Zr₂CN (C2/c, #15) | DFT-r2SCAN | unscreened Drude plasma energy 5.93 eV | smallest principal Drude plasma energy ħω_p 5.35 eV | first (lowest) plasmon energy 16.09 eV | plasmonic FOM (−Re ε/Im ε) at 633 nm 0.44 | percentage of solar radiation absorbed by an opaque slab 42 % | T_lum (film thickness 10 nm) 69 %
ScCu3Ge2 (C2/m) | DFT-r2SCAN | ε″ (interband, 0.5 eV) 50 | ε″ (interband, 0.75 eV) 37 | ε″ (interband, 1 eV) 29 | ε″ (interband, 1.25 eV) 29 | ε″ (interband, 1.5 eV) 26 | ε″ (interband, 2 eV) 20
MnMgO₃ (Pnma, #62), at 300 K | r2SCAN+U | third-order force as a percentage of the second-order force for classical thermal displacements 13 | percent 4-phonon contribution to τ⁻¹ of heat-carrying phonons 17 | percent of lattice heat conduction due to interband phonon tunneling 11
IrGeAs (Pmn2₁, #31) | r2SCAN+rVV10 | average volume per atom 16.9 Å³/atom
ZnNi₂Fe (I4/mmm, #139) | DFT-r2SCAN | average volume per atom 11.4 Å³/atom
Ruddlesden-Popper Cd₂Rb₃Cl₇, holes in the valence band | HSE06 + SOC | peak τ-scaled power factor σS²/τ at 300 K 28 ×10¹⁰ W/(m K² s) | peak τ-scaled power factor σS²/τ at 600 K 38 ×10¹⁰ W/(m K² s) | peak τ-scaled power factor σS²/τ at 900 K 42 ×10¹⁰ W/(m K² s)
BaCaTi2O6 (Amm2) | DFT-r2SCAN | ΔH_f -3.40 eV atom⁻¹
RbLaSe₂ (0001) on TiS₂ (0001) | r2SCAN+rVV10 | work of separation 0.38 J m-2 | shortest interatomic distance across the interface 3.25 Å | interface dipole potential step ΔV -3.51 eV
SnSO4 (Pnma) | r2SCAN+rVV10 | nearest-neighbour S–O distance 1.46 Å | nearest-neighbour Sn–O distance 2.24 Å
Zn₃AgMg (P2₁/m, #11) | DFT-r2SCAN | volume-specific absorption cross-section σ_abs/V of a small sphere in H₂O (400–700 nm) 9.5 μm²/μm³ | volume-specific absorption cross-section σ_abs/V of a small sphere in H₂O (700–1350 nm) 2.9 μm²/μm³
HgAg₂GeTe₄ (I-4, #82) | optB88-vdW | computed band gap 0.00 eV
Al₂LaC₂ (P-3m1, #164) | DFT-r2SCAN | modulus of the aluminum nuclear quadrupole coupling e²Qq/h 2.54 MHz | highest pure quadrupole resonance frequency of aluminum 0.762 MHz | principal component of the electric field gradient at the carbon site 0.01 ×10²¹ V/m²
AuPd₆Ti (P4/mmm, #123) | DFT-r2SCAN | ε″ (interband, 3 eV) 15 | ε″ (interband, 5 eV) 5.4
Y2Pd3Pt3 (Pmmm) | DFT-r2SCAN | resistivity × MFP, worst axis 17.8 ×10⁻¹⁶ Ω m²
V₂MnO₄ (P2₁/c, #14) | r2SCAN+U | effective mass of electrons 14.00 m_0
KBeAs (Pnma) | DFT-r2SCAN | total magnetic moment per atom 0.00 μB per atom
VWTiC₃ (P3m1, #156) | r2SCAN+rVV10 | ΔH_f -0.54 eV atom⁻¹
CeLiOSe (P4/nmm, #129) | DFT-r2SCAN | in-plane (ab) electron effective mass 3.0 m_0
strontium hydroxide (Pnma, #62), V_O center, site 4c at 0.37 0.25 0.87, in the growth that favours it most | r2SCAN with HSE06 band edges (remark: further charges may be stable) | energy of defect formation with the Fermi level at the gap centre 1.30 eV
Ge2P2S6 (Pc) | DFT-HSE06 | computed monolayer energy gap 3.33 eV
SrPdAl4 (Pmma) | DFT-r2SCAN | volume-specific absorption cross-section σ_abs/V of a small sphere in H₂O (400–700 nm) 10 μm²/μm³ | volume-specific absorption cross-section σ_abs/V of a small sphere in H₂O (700–1350 nm) 3.3 μm²/μm³
Al₁₂Th (I4/mmm, #139) | DFT-r2SCAN | average volume per atom 17.4 Å³/atom
Hf2VPd (P4/mmm) | DFT-r2SCAN | number of 5d electrons per hafnium atom in filled states 3.0 | barycentre of the filled part of the Hf 5d band referenced to the Fermi energy -2.21 eV | number of 3d electrons per vanadium atom in filled states 3.9 | barycentre of the filled part of the V 3d band referenced to the Fermi energy -1.52 eV | number of 4d electrons per palladium atom in filled states 9.2 | barycentre of the filled part of the Pd 4d band referenced to the Fermi energy -4.12 eV
Al₂CaBa₂As₄ (C2/m, #12), La_Ba center, in the growth that favours it most | r2SCAN+rVV10 with HSE06 band edges | energy of defect formation with the Fermi level at the gap centre 0.48 eV
KDyC₂O₆ (C2/c, #15), (1 1 -1)-oriented surface, top layer O (out of CO₂), then CO (out of CO₂) and K, from the bulk band edges | DFT-r2SCAN (remark: 4f levels left out) | surface electron affinity (EA) 1.84 eV
Zn₂CoMo (P4mm, #99) | DFT-r2SCAN | orbital-resolved DOS at E_F for Mo 4d (eV⁻¹ per Mo atom) 0.52 | orbital-resolved DOS at E_F for Co 3d (eV⁻¹ per Co atom) 0.37 | orbital-resolved DOS at E_F for Zn 3d (eV⁻¹ per Zn atom) 0.008
IrGe (Pnma, #62), (1 0 1)-oriented surface, top layer Ge, then Ir₂Ge | DFT-r2SCAN | E_vac − E_F 4.96 eV
Al₃AgAs₂Se₂ (P-4m2, #115), vanadium substitutional on Al, site 2f at 0.5 0.5 0.26 | r2SCAN with HSE06 band edges (remark: further charges may be stable) | (0/+1) CTL above the VBM 0.26 eV | (0/+1) CTL below the CBM 1.81 eV | (-1/0) CTL above the VBM 1.40 eV | (-1/0) CTL below the CBM 0.67 eV
In₂CuCa (Cmcm, #63), at 2 GPa | DFT-r2SCAN | lowest optical-branch frequency at the BZ center (negative for an imaginary mode) 72.99 cm⁻¹
PdPtTa₂ (Cmmm, #65), +1% biaxial strain in the (001) plane | DFT-r2SCAN (remark: without LO-TO splitting) | top zone-centre optical mode 192 cm⁻¹
GaCoV₃Se₈ (R3m, #160) | PBEsol+DMFT | largest long-lived d-shell local moment in the paramagnetic state 0.789 μ_B | largest instantaneous d-electron local moment 1.938 μ_B
C₁₆H₁₈N₂O₉ (P1, #1) | r2SCAN+rVV10 | elastic constant C45 -4.4 GPa | elastic constant C46 2.1 GPa | elastic constant C56 -1.0 GPa